Simulation summary

crystal & symmetry & system & theory & remark & result \\
\hline
AgAlO2 & Pna21 & Ag vacancy & r²SCAN with HSE06 band edges & further charges may be stable & number of unpaired electrons (q = 0) 1; number of unpaired electrons (q = -1) 0.00 \\
Y10In3As3 & P-62m & - & r2SCAN & - & EFG V$_{zz}$ (In) 9.32 ×10²¹ V/m²; In quadrupolar asymmetry parameter η$_Q$ 0.10; magnitude of the In quadrupole coupling constant 174 MHz; highest zero-field quadrupole resonance frequency of the In nuclei 29.0 MHz; EFG V$_{zz}$ (As) 5.06 ×10²¹ V/m²; As quadrupolar asymmetry parameter η$_Q$ 0.43 \\
Sr6RhIr & C2/m & - & r²SCAN+rVV10 & - & EFG V$_{zz}$ (Rh) 1.00 ×10²¹ V/m²; Rh quadrupolar asymmetry parameter η$_Q$ 0.33 \\
Tc$_5$Cu$_6$O$_{16}$ & C2 & - & r²SCAN+U+rVV10 & - & volume 13.9 Å^3/atom \\
KCsH$_2$I$_4$ & I422 & under an applied pressure of 2 GPa & HSE06 & - & unit-cell parameter a 8.012 angstrom; c lattice constant 8.561 angstrom; density ρ 4.120 g cm⁻³; average nearest-neighbor distance 2.336 angstrom; smallest first-neighbour distance of hydrogen 1.890 angstrom; longest H bond length in the first coordination shell 1.890 angstrom \\
L12 Pd$_3$Ti & - & -0.75% equibiaxial strain in (111) & HISS & doubtful: the average over energy may be far from the value at the Fermi level itself, and can even change the other way & DOS near E$_F$ (about ±0.2 eV) 0.287 states/eV per atom \\
V$_2$SnO$_6$ & P$\bar{3}$1m & - & r2SCAN & - & Fermi-level density of states g(E$_F$) in the presence of SOC 0.05 per eV per atom \\
Sc2TiAs3 & I4/mmm & (110) surface, 5.3 Å film & PBEsol & - & work function Φ 4.06 eV \\
cubic TiC(100) with an orthorhombic V$_6$Si$_5$(110) overlayer & - & - & r²SCAN+rVV10 & - & interfacial work of separation 2.89 J/m^2; minimum distance across the interface d$_{min}$ 1.95 angstrom; contact potential V$_c$ 0.322 eV \\
SnSc$_6$Se$_3$S$_2$ & C2/m & - & r2SCAN & - & average Sc Bader charge 1.59 e; average Sn Bader charge -1.69 e; average Se Bader charge -1.47 e; average S Bader charge -1.71 e \\
Tl2HgPdCl6 & C2/m & - & r²SCAN+rVV10 & - & E above hull 21 meV atom⁻¹; cohesive energy 2.74 eV/atom; density ρ 5.60 g cm⁻³; SOC-corrected formation energy -0.928 eV/atom \\
cubic ZnS(110)/cubic RbCl(110) stack & - & - & r²SCAN+rVV10 with HSE06 band edges & - & valence band discontinuity ΔE$_v$ (positive if higher in ZnS) 2.43 eV; conduction band discontinuity ΔE$_c$ (positive if higher in ZnS) -0.459 eV \\